DFT results

Cmce LaOS(111) on a P4/nmm lanthanum oxyfluoride (101) substrate, coincidence cell 3 / r²SCAN+rVV10 / work per unit area to separate the interface into two free surfaces: 0.815 J m⁻² / d_min (film–substrate): 2.33 Å / interface dipole Δ: -0.370 eV
Fm-3m calcium fluoride (111) on a P6_3mc zinc oxide (0001)B substrate, coincidence cell 2 / r²SCAN+rVV10 / work per unit area to separate the interface into two free surfaces: 0.952 J m⁻² / d_min (film–substrate): 2.20 Å
P-3m1 CaCd2Sb2(0001) on P-1 Te3SeO8(001) / r²SCAN+rVV10 / work per unit area to separate the interface into two free surfaces: 0.29 J m⁻² / d_min (film–substrate): 2.47 Å / interface dipole Δ: 0.60 eV
I4/mmm Sr3Ti2O7(001) on F-43m ZnS(100) / r²SCAN+rVV10 / work per unit area to separate the interface into two free surfaces: 1.13 J m⁻² / d_min (film–substrate): 1.93 Å / interface dipole Δ: -2.78 eV
Pnma palladium monosilicide (111) on a Fm-3m lanthanum antimonide (100) substrate / r²SCAN+rVV10 / work per unit area to separate the interface into two free surfaces: 1.63 J m⁻² / d_min (film–substrate): 2.67 Å / CPD: 0.617 eV
lead(001)–zirconia(−111) (baddeleyite structure) interface / r²SCAN+rVV10 (remark: this method failed a lab check: a work of adhesion's change between two substrates) / reversible work per unit area to separate the interface into two free surfaces: 0.440 J m⁻² / min(W_sep, 2γ_metal): 0.445 J m⁻² / angle of contact: 92.7 deg
Fm-3m gold(111) on an I4/mcm Ta2Ni(211) substrate, coincidence cell 3 / r²SCAN+rVV10 / work per unit area to separate the interface into two free surfaces: 4.07 J m⁻² / d_min (film–substrate): 2.51 Å / CPD: 1.07 eV
Cmcm BaPdS2(110) on an I-42d copper indium telluride (103) substrate / r²SCAN+rVV10 / work per unit area to separate the interface into two free surfaces: 0.59 J m⁻² / d_min (film–substrate): 2.21 Å / interface dipole Δ: -1.59 eV
P6_3/mmc cobalt(10-11) on an Imma magnesium heptaboride (011) substrate / r²SCAN+rVV10 (remark: this method failed a lab check: work of separation) / work per unit area to separate the interface into two free surfaces: 4.03 J m⁻²
P2_1/c lanthanum disilicate (001) on a F-43m gallium arsenide (100) substrate, coincidence cell 2 / r²SCAN+rVV10 / work per unit area to separate the interface into two free surfaces: 0.743 J m⁻² / d_min (film–substrate): 1.94 Å / interface dipole Δ: -1.57 eV
P-3m1 Sb2Te(0001) on a P6/mmm tantalum diboride (10-11) substrate / r²SCAN+rVV10 / work per unit area to separate the interface into two free surfaces: 0.88 J m⁻² / d_min (film–substrate): 2.32 Å / CPD: -0.04 eV
titanium aluminide (101)–magnesium oxide (001) (rock salt structure) interface / r²SCAN+rVV10 (remark: this method failed a lab check: a work of adhesion's change between two substrates) / reversible work per unit area to separate the interface into two free surfaces: 0.73 J m⁻² / min(W_sep, 2γ_metal): 0.73 J m⁻² / angle of contact: 130 deg
Bi(0001) on TaN(10−10) (tungsten carbide structure) / r²SCAN+rVV10 / reversible work per unit area to separate the interface into two free surfaces: 0.560 J m⁻² / min(W_sep, 2γ_metal): 0.555 J m⁻² / angle of contact: 38.2 deg / interfacial distance: 2.88 Å
lead(111)–dititanium nitride (101) (anti-rutile structure) interface / r²SCAN+rVV10 / reversible work per unit area to separate the interface into two free surfaces: 2.02 J m⁻² / min(W_sep, 2γ_metal): 0.931 J m⁻² / angle of contact: 0 deg / interfacial distance: 2.18 Å
C2/c ZrMo2O8(001) on P-62m CaP(10-10) / r²SCAN+rVV10 / work per unit area to separate the interface into two free surfaces: 1.55 J m⁻² / d_min (film–substrate): 2.24 Å / interface dipole Δ: 1.55 eV
Fm-3m lead selenide (100) on a Pm-3m potassium magnesium hydride (110) substrate / r²SCAN+rVV10 / work per unit area to separate the interface into two free surfaces: 0.578 J m⁻² / d_min (film–substrate): 2.06 Å / interface dipole Δ: -0.00375 eV